Computed values

crystal  symmetry  method  isochoric heat capacity (50 K) [J/(mol K)]  isochoric heat capacity (100 K) [J/(mol K)]  isochoric heat capacity (200 K) [J/(mol K)]  isochoric heat capacity (298 K) [J/(mol K)]  isochoric heat capacity (600 K) [J/(mol K)]  isochoric heat capacity (1000 K) [J/(mol K)]
KNaLaNbO5  P4/nmm  DFT (r2SCAN)  39.6  92.7  153.9  182.7  211.5  219.6
Sr3Pt2O6  C2/c  DFT (r2SCAN)  48  111  186  224  260  268
Ac2SiI2  R-3m  r2SCAN+rVV10  71.5  102.0  117.5  121.5  124.0  124.5
Cs2TcF6  P-3m1  DFT (r2SCAN)  75.6  125.1  173.7  195.3  216.0  221.4